Calculated properties

## Rb2MnCl4Br2 (I4/mmm)
AM05+U+SOC results
remark: doubtful: the gap is so narrow that the bands may be inverted
effective mass of electrons: 0.75 m₀

## SrCaNCl (P-6m2)
r²SCAN results
effective mass of electrons: 0.72 m₀

## Pb3O4 (red lead) (Pbam), uniaxial strain ε = +1% along [100]
GGA-PBEsol results
effective mass of electrons: 0.55 m₀

## Ga2AlAs3 (C222_1)
MGGAC results
remark: doubtful
effective mass of electrons: 0.34 m₀

## Cu2NiSiO4 (P2/m)
vdW-DF-cx results
effective mass of electrons: 1.68 m₀

## La2CuInSe4 (Cmcm)
r2SCAN+rVV10 results
effective mass of electrons: 0.81 m₀

## HgCd2ZnTe4 (I-4)
MS-B86bl results
effective mass of electrons: 0.04 m₀

## MgCdZnTe3 (Imm2)
HSEsol+SOC results
effective mass of electrons: 0.12 m₀

## HgZnBe2Te4 (P-4m2)
HSE06 with spin-orbit coupling where it matters, over all directions results
effective mass of electrons: 0.31 m₀

## Na3H2Cl (P-3m1)
r²SCAN results
effective mass of electrons: 0.59 m₀

## Ca5Al2Sb6 (Pbam)
r2SCAN+rVV10 results
effective mass of electrons: 0.38 m₀

## BiSeO (I4/mmm)
r²SCAN results
effective mass of electrons: 0.28 m₀

## CdNi2Br6 (P-31m)
HLE16 results
remark: doubtful
effective mass of electrons: 2.24 m₀

## Ga2SSe2 (Imm2)
r²SCAN results
effective mass of electrons: 0.20 m₀

## NaBaHgBi (F-43m), +1% biaxial strain parallel to (111)
r²SCAN results
effective mass of electrons: 0.19 m₀

## CsKGe2Sb2 (P3m1)
r²SCAN results
effective mass of electrons: 0.12 m₀

## BaMn(CO3)2 (barium manganese carbonate) (R-3)
r2SCAN+U results
effective mass of electrons: 1.10 m₀

## PrCdSbO (P4/nmm)
r²SCAN results
effective mass of electrons: 1.20 m₀

## rhombohedral aluminum carbide, [0001]–[11-20] shear strain: +2.25%
SOGGA results
remark: doubtful
effective mass of electrons: 0.34 m₀

## LiHfRhPb (F-43m)
DFT-LDA results
effective mass of electrons: 2.61 m₀

## PbScInBr6 (P312)
r2SCAN+rVV10 results
effective mass of electrons: 5.50 m₀

## C3H12AlN (R3m), +2.4% biaxial strain in the (11-20) plane
r2SCAN+D3(BJ) results
effective mass of electrons: 1.54 m₀

## PbMgS2 (P3m1), external pressure of 2 GPa
AM05 results
effective mass of electrons: 0.47 m₀

## K2HfSb2O6 (P-3m1)
r2SCAN+rVV10 results
effective mass of electrons: 0.82 m₀

## RbPtPaS3 (Cmcm)
r2SCAN+rVV10 results
effective mass of electrons: 11.00 m₀

## Hf2Se3S3 (Pm)
r2SCAN+rVV10 results
effective mass of electrons: 0.51 m₀

## Hg2SnSiP4 (I-4)
r²SCAN results
effective mass of electrons: 0.08 m₀

## Cu2ZnCl4 (I-42m)
EV93 results
effective mass of electrons: 0.40 m₀

## KPaO2S (P4mm)
r²SCAN results
effective mass of electrons: 11.00 m₀

## Sr4Se3S (P2/c)
r2SCAN+rVV10 results
effective mass of electrons: 0.40 m₀

## BaVBiO6 (P312)
r²SCAN results
effective mass of electrons: 0.56 m₀

## Cs3LaCe2Te6 (C2/m)
r2SCAN+rVV10 results
effective mass of electrons: 24.00 m₀